Computed values

zircon-type titanium orthosilicate by PET-OMAD-S (machine-learned potential) → conventional cell volume (Z = 4) 232.2 Å³
InGaB2O6 [R-3, No. 148] by DFT-r2SCAN → conventional cell volume (hexagonal axes, 30 atoms) 284.7 Å³
LuSeF [P-6m2] by DFT-PBEsol → conventional cell volume (3 atoms) 50.76 Å³, volume per atom 16.92 Å³
intermetallic ScMgIrSn [F-43m, No. 216] by DFT-r2SCAN → conventional cell volume 282.6 Å³, number of atoms in the cell 16
W2RhAl [I4/mmm] by DFT-PBEsol → conventional cell volume 117.5 Å³, number of atoms in the cell 8, volume per atom 14.69 Å³
NiGa2Se4 [I-42m] by PET-OMat-S (machine-learned potential) → conventional cell volume 338.7 Å³, number of formula units Z 2, volume per atom 24.19 Å³
tungsten molybdenum nitride (WMo3N2) [Imm2, No. 44] by PET-MAD-S 1.6 (machine-learned potential) → conventional cell volume 145.6 Å³, number of formula units Z 2
copper titanium antimonide (CuTi2Sb3) [P-4m2, No. 115] by DFT-HSE06 → conventional cell volume (Z = 1) 117.5 Å³
lithium magnesium iron fluoride (LiMgFeF6) [P-42_1m, No. 113] by r2SCAN+U → conventional cell volume 195.8 Å³, number of atoms in the cell 18
InAgSSe [R-3m] by DFT-HSE06 → conventional cell volume (hexagonal axes) 573.0 Å³, number of formula units Z 6
Ga3InBSb5 [R3m, No. 160] by MACE-MPA-0 (machine-learned potential) → conventional cell volume (hexagonal axes, 30 atoms) 859.1 Å³
B2 NiAl [Pm-3m] by SevenNet-0 (machine-learned potential) → conventional cell volume (2 atoms) 24.04 Å³, volume per atom 12.02 Å³
Cu2LaAsP [Cmcm, No. 63] by PET-OMat-S (machine-learned potential) → conventional cell volume 359.1 Å³, number of formula units Z 4, volume per atom 17.95 Å³
ZnSrB2O5 [C2, No. 5] by DFT-r2SCAN → conventional cell volume (Z = 2) 212.8 Å³
cerium rhodium silicide (Ce2RhSi3) [P6/mmm, No. 191] by DFT-r2SCAN → conventional cell volume (12 atoms) 246.7 Å³
intermetallic V2Ni3Ga [Cmmm, No. 65] by DFT-r2SCAN → conventional cell volume (12 atoms) 145.3 Å³, volume per atom 12.11 Å³
intermetallic NbCoBe4 [P6/mmm, No. 191] by DFT-r2SCAN → conventional cell volume 121.0 Å³, number of atoms in the cell 12
intermetallic GaSnBi [I4mm, No. 107] by DFT-PBEsol → conventional cell volume 150.3 Å³, number of atoms in the cell 6, volume per atom 25.05 Å³
zinc cadmium tantalum nitride (ZnCdTaN3) [Cm, No. 8] by DFT-r2SCAN → conventional cell volume 674.1 Å³, number of formula units Z 8
cadmium tin aluminum oxide (CdSnAl4O8) [F-43m, No. 216] by SevenNet-l3i5 (machine-learned potential) → conventional cell volume (56 atoms) 633.1 Å³, volume per atom 11.31 Å³
cesium lead iodide [Pm-3m, No. 221] by DFT-PBE → conventional cell volume (5 atoms) 259.9 Å³
K2ZnI4 [P21] by r2SCAN+rVV10 → conventional cell volume (Z = 2) 557.6 Å³, volume per atom 39.83 Å³
GaGe2Si4As [I-4, No. 82] by DFT-r2SCAN → conventional cell volume 342.6 Å³, number of formula units Z 2
intermetallic VFe4Zn [F-43m, No. 216] by DFT-r2SCAN → conventional cell volume (24 atoms) 304.6 Å³
intermetallic SrIr5 [P6/mmm, No. 191] by DFT (LDA) → conventional cell volume 104.1 Å³, number of formula units Z 1
Ti3TaC3 [Cmcm] by PET-MAD-S 1.6 (machine-learned potential) → conventional cell volume (28 atoms) 326.2 Å³
thallium iron selenide (TlFeSe2) [C2/m, No. 12] by DFT-r2SCAN → conventional cell volume (Z = 4) 435.2 Å³, volume per atom 27.20 Å³
Cr5NiS8 [P-1] by DFT-r2SCAN (remark: not the ground state; doubtful) → conventional cell volume (14 atoms) 234.7 Å³, volume per atom 16.76 Å³
CoNi2AuN [P4/mmm] by DFT-r2SCAN → conventional cell volume (5 atoms) 55.70 Å³
Na2PdSe2O8 [P-1, No. 2] by DFT-r2SCAN → conventional cell volume (Z = 1) 193.7 Å³
Bi2SbTe3 [P-3m1, No. 164] by r2SCAN+rVV10 → conventional cell volume 410.0 Å³, number of atoms in the cell 12, volume per atom 34.17 Å³
SiSeS [P3221] by DFT-r2SCAN → conventional cell volume (Z = 12) 1441 Å³